First-principles data

crystal  symmetry  system  method  remark  result
Sn2Ge5Se7  R-3m  under biaxial strain of +3% in the (0001) plane, other dimensions fixed  r2SCAN  -  energy difference ΔE with respect to the unstrained lattice 16.16 meV/atom; mean in-plane stress (negative in compression) 3.601 GPa
Hf-Ni-Pd compound Hf8NiPd  P4/mmm  +2% uniaxial strain parallel to [110]  MACE-MPA-0 (machine-learned potential)  -  energy difference ΔE with respect to the unstrained lattice 2.083 meV/atom; uniaxial stress (tension positive) 1.711 GPa
SiS2  Pna21  +0.75% biaxial strain in the (001) plane  PET-OMAD-S (machine-learned potential)  -  energy difference ΔE with respect to the unstrained lattice 0.479 meV/atom; mean in-plane stress (negative in compression) 0.468 GPa
As4S3O  P1  +1.5% (001) biaxial strain  r²SCAN+D3(BJ)  -  energy difference ΔE with respect to the unstrained lattice 2.517 meV/atom; mean in-plane stress (negative in compression) 1.195 GPa
CaC4O4  I41/amd  +0.8% uniaxial strain along [100]  PBEsol  -  energy difference ΔE with respect to the unstrained lattice 0.188 meV/atom; uniaxial stress (tension positive) 0.821 GPa
gallium scandium indium nitride (GaScIn2N4)  Cm  -1% (100) biaxial strain  MACE-MPA-0 (machine-learned potential)  -  energy difference ΔE with respect to the unstrained lattice 2.841 meV/atom; mean in-plane stress (negative in compression) -3.917 GPa
WAu4  I4/m  -1% uniaxial strain along [100]  EAM (force field)  -  energy difference ΔE with respect to the unstrained lattice 0.253 meV/atom; uniaxial stress (tension positive) -0.454 GPa
Ta-W-Mo compound TaW3Mo4  Pmmm  +0.75% (100) biaxial strain  r2SCAN  doubtful  energy difference ΔE with respect to the unstrained lattice 3.344 meV/atom
Hg2GeSiAs4  I-4  +1% uniaxial strain along [001]  PBEsol+D3  -  energy difference ΔE with respect to the unstrained lattice 0.323 meV/atom; uniaxial stress (tension positive) 0.471 GPa
Ga4Al2AsSb5  C2  +1% (001) biaxial strain  MACE-MPA-0 (machine-learned potential)  -  energy difference ΔE with respect to the unstrained lattice 1.529 meV/atom; mean in-plane stress (negative in compression) 0.847 GPa
4H-germanium  P63/mmc  -2.4% uniaxial strain parallel to [11-20]  r2SCAN  -  energy difference ΔE with respect to the unstrained lattice 6.085 meV/atom; uniaxial stress (tension positive) -3.626 GPa
calcium monoaluminate  P21/m  +2.4% strain along [100], no Poisson relaxation  r2SCAN  -  energy difference ΔE with respect to the unstrained lattice 7.726 meV/atom; uniaxial stress (tension positive) 9.778 GPa
Zr-Pd-Mn-Al compound Zr2PdMn3Al2  P3m1  -0.8% (10-10) biaxial strain  SevenNet-0 (machine-learned potential)  -  energy difference ΔE with respect to the unstrained lattice 1.192 meV/atom; mean in-plane stress (negative in compression) -1.523 GPa
Ti-Re-Ni compound Ti3ReNi2  P4/mmm  -3% uniaxial strain parallel to [100]  PBEsol  doubtful  energy difference ΔE with respect to the unstrained lattice 8.043 meV/atom
InGa3P3As  R3m  -1.5% biaxial strain in the (0001) plane, other dimensions held  GFN1-xTB (tight binding)  -  energy difference ΔE with respect to the unstrained lattice 5.340 meV/atom; mean in-plane stress (negative in compression) -2.525 GPa
Rb2KTeH  P4/mmm  +3% strain along [100], no Poisson relaxation  SG4  -  energy difference ΔE with respect to the unstrained lattice 2.736 meV/atom; uniaxial stress (tension positive) 0.895 GPa
4H-elemental silver  -  [1-100], [11-20] shear strain component = +4.5%  EAM (force field)  -  energy difference ΔE with respect to the unstrained lattice 2.907 meV/atom; shearing stress (τ) 1.214 GPa
zirconium orthogermanate  I41/a  [100], [001] shear strain component = +6.75%  r2SCAN  -  energy difference ΔE with respect to the unstrained lattice 11.92 meV/atom; shearing stress (τ) 5.312 GPa
HfAuAl  F-43m  +1% biaxial strain in the (001) plane, other dimensions held  r2SCAN  -  energy difference ΔE with respect to the unstrained lattice 3.776 meV/atom; mean in-plane stress (negative in compression) 2.940 GPa
In3Ga2BSb6  P3m1  -1% biaxial strain in the (11-20) plane  PBEsol  -  energy difference ΔE with respect to the unstrained lattice 1.983 meV/atom; mean in-plane stress (negative in compression) -0.952 GPa
half-Heusler HfPtGe  -  +1.2% uniaxial strain parallel to [001]  optB88-vdW  -  energy difference ΔE with respect to the unstrained lattice 1.058 meV/atom; uniaxial stress (tension positive) 1.432 GPa
Nb-W-Mo compound NbW4Mo5  P4/mmm  -1% uniaxial strain parallel to [001]  PBEsol  -  energy difference ΔE with respect to the unstrained lattice 2.322 meV/atom; uniaxial stress (tension positive) -4.554 GPa
cesium yttrium scandium selenide (Cs2YScSe4)  P-3m1  +2.4% (11-20) biaxial strain  BEEF-vdW  -  energy difference ΔE with respect to the unstrained lattice 7.794 meV/atom; mean in-plane stress (negative in compression) 1.621 GPa
rock-salt niobium(IV) carbide  -  [110], [001] shear strain component = +1.12%  HSE06  -  energy difference ΔE with respect to the unstrained lattice 0.958 meV/atom; shearing stress (τ) 2.363 GPa